DFT results

At the r2SCAN level, Zr5N2 (C2/c) shows a unit-cell volume of 485.8 Å³, a number of atoms in the cell of 28 and a volume per atom of 17.35 Å³.
At the r2SCAN+U level, Ba2Fe2O5 (P4/mmm) shows a unit-cell volume of 129.1 Å³ and a number of formula units Z of 1.
According to PET-OMat-S (machine-learned potential), cesium manganese trichloride (R-3m) (remark: not the ground state) has a unit-cell volume (hexagonal axes) of 1316 Å³ and a number of atoms in the cell of 45.
At the r2SCAN level, Ga2GeO5 (Pnnm) shows a unit-cell volume of 393.0 Å³, a number of formula units Z of 4 and a volume per atom of 12.28 Å³.
According to rev-vdW-DF2, Sn3GeO4 (C2/m) has a unit-cell volume of 550.0 Å³ and a number of formula units Z of 4.
At the HISS level, TaV3Pt4Al4 (P-43m) shows a unit-cell volume of 202.4 Å³ and a number of formula units Z of 1.
According to LDA, hexagonal perovskite Ba5Ta4O15 has a unit-cell volume of 328.6 Å³, a number of atoms in the cell of 24 and a volume per atom of 13.69 Å³.
At the PET-OMAD-S (machine-learned potential) level, Sc5AlN6 (P31m) shows a unit-cell volume (12 atoms) of 151.3 Å³.
According to HSE06, Hf3Pd2Al3 (P-62m) has a unit-cell volume of 146.6 Å³, a number of formula units Z of 1 and a volume per atom of 18.33 Å³.
According to MACE-MPA-0 (machine-learned potential), V2Ru (P-3m1) has a unit-cell volume (6 atoms) of 81.29 Å³.
At the r2SCAN+rVV10 level, NaAgSrI4 (Imma) shows a unit-cell volume (Z = 4) of 1087 Å³.
According to r2SCAN, TlBiHf2(BO3)4 (P-1) has a unit-cell volume (Z = 1) of 244.0 Å³.